Simulation summary

[RPBE] tetragonal Ac2 Ge2 Tl1 (#127), (110) face (remark: on (110), next to Ac and Ge): E_a(N2(g) dissociative adsorption, RPBE) = 1.43 eV, final-state energy E_FS for N2 dissociation (adjacent fragments, RPBE) = -0.64 eV
[RPBE] TbNiZn (Pnma), (101) surface (remark: on (101), next to Ni, Tb and Zn): E_a(N2(g) dissociative adsorption, RPBE) = 0.39 eV, RPBE activation energy for N2* dissociation = 0.77 eV, RPBE energy of the N2 dissociation transition state relative to the gas-phase molecule and clean surface = 0.39 eV, final-state energy E_FS for N2 dissociation (adjacent fragments, RPBE) = -1.22 eV